Simulation summary

Task: estimate the r2SCAN+rVV10 result for C14H12Cl6Si2 (space group P-1).
Answer: hole effective mass mh* at 18° from [010] 4.2 m_0 and hole effective mass at 17° from [10−1] 7.6 m_0

Q: What does DFT-r2SCAN give for Cu2HgSiS4 (space group No. 121)?
A: The temperature coefficient of the valence band edge at room temperature (fixed lattice) is 0.08 meV/K, the zero-point renormalization of the valence band maximum at fixed lattice parameters is 29 meV and the valence band edge shift at room temperature (fixed lattice) is 45 meV.

Task: estimate the DFT-r2SCAN result for CsNa2Gd2(BO3)(PO4)2 (space group No. 63).
Answer: magnitude of e²qQ/h at the Na site 4.65 MHz, highest zero-field quadrupole resonance frequency of the Na nuclei 2.42 MHz, zz component of the Gd electric-field-gradient tensor in its principal axis system 4.98 ×10²¹ V/m², Gd-site field-gradient asymmetry parameter 0.43, magnitude of e²qQ/h at the Gd site 153 MHz and highest zero-field quadrupole resonance frequency of the Gd nuclei 78.8 MHz

Task: estimate the DFT-r2SCAN result for the Mg_{Hf}–F_{i} center in monoclinic HfO2 (remark: Mg_Hf–F_i(-1) can rearrange into a lower defect; Mg_Hf–F_i can rearrange into a lower defect).
Answer: metastable (-/2-) thermodynamic transition level above the valence band edge 1.33 eV

Task: estimate the DFT-HSE06 result for Y3Ir2In4 (space group No. 174).
Answer: density of states within about 0.4 eV of the Fermi energy 0.456 states/eV per atom

Q: What does r2SCAN + SOC give for LaTe2 (space group No. 129) (remark: The undoped crystal's own electrons and holes change the coefficient by 10 μV/K or more up to 10²⁰ per cm³ at 300 K, up to 10²¹ at 600 K and up to 10²¹ at 900 K, and the second set's often at heavier doping and lower temperature too. Those values hang on the overlap, and on giving electrons and holes the same relaxation time. r2SCAN can close a real gap)?
A: The intrinsic a-axis conductivity normalised by the relaxation time τ at room temperature is 620 ×10¹⁸ per Ω m s, the intrinsic a-axis conductivity normalised by the relaxation time τ at 600 K is 610 ×10¹⁸ per Ω m s and the intrinsic a-axis conductivity normalised by the relaxation time τ at 900 K is 610 ×10¹⁸ per Ω m s.

Task: estimate the DFT-r2SCAN result for Ag2AlF5 (space group No. 71).
Answer: Pugh's ratio B/G 3.25, speed of longitudinal sound waves 4.42 km s⁻¹, transverse speed of sound 2.06 km s⁻¹, mean sound velocity vm 2.32 km s⁻¹, Debye temp. 295 K and amorphous limit of the lattice thermal conductivity 0.86 W/(m·K)

Q: What does r2SCAN+rVV10 give for Pd(001) on La2SiO5(100) (X1 oxyorthosilicate structure) (remark: this method failed a lab check: a work of adhesion's change between two substrates)?
A: The interfacial work of separation is 1.20 J/m2, the interfacial work of adhesion (bounded above by 2γ of the metal) is 1.20 J/m2 and the wetting angle θ is 115 deg.

Q: What does DFT-PBEsol give for a (11-20) slab of Ti4AlSiN2 (space group No. 187) (slab thickness = 5.9 Å)?
A: The surface energy σ is 2.42 J/m2.

Task: estimate the DFT-r2SCAN result for Sr2InAlO5 (space group No. 57).
Answer: total magnetic moment per atom 0.00 μB per atom

Task: estimate the r2SCAN+rVV10 with dielectric-dependent hybrid r2SCAN band edges result for InGaSb2 (100) [zincblende (110)] deposited on AgAlTe2 (110), lattice match 4 (remark: this method missed its lab check).
Answer: VBM of InGaSb2 relative to AgAlTe2 1.09 eV and CBM of InGaSb2 relative to AgAlTe2 -1.14 eV

Task: estimate the HSE06+D3 result for Y2TeSe2 (space group No. 71).
Answer: total magnetic moment per atom 0.00 μB per atom

Q: What does DFT-r2SCAN give for YNi2Al5 (space group No. 71)?
A: The calculated band-gap energy is 0.00 eV.

Q: What does r2SCAN shifted to the HSE06 gap give for InAlWO6 (space group No. 163)?
A: The direct-transition absorption onset at α = 1 × 10⁴ cm⁻¹ is 4.47 eV, the calculated blueshift of the absorption onset from the bandgap is 0.42 eV, the direct-transition absorption onset at α = 10 × 10⁴ cm⁻¹ is 4.65 eV, the 589 nm absorption coefficient due to k-conserving transitions is 0.00 per μm and the ideal solar conversion efficiency of a 0.5 micron thick PV cell without phonon-assisted absorption is 0.0 %.

Task: estimate the DFT-r2SCAN result for YMg3Pt (space group No. 11).
Answer: absorption cross section per unit volume of a small sphere in water from 400 to 700 nm 21 μm²/μm³ and absorption cross section per unit volume of a small sphere in water from 700 to 1350 nm 4.5 μm²/μm³

Q: What does DFT-r2SCAN give for SrBeSiO4 (space group P4122)?
A: The lattice mismatch strain on Si(001) (best symmetry-preserving match) is 0.8 %, the minimal coincident interface area (MCIA) with Si(001) at 2% tolerance is 15 Å², the misfit strain for the best simple symmetry-preserving match to Si(001) is 0.8 % and the misfit strain for the best simple lattice match to Si(001) is 0.8 %.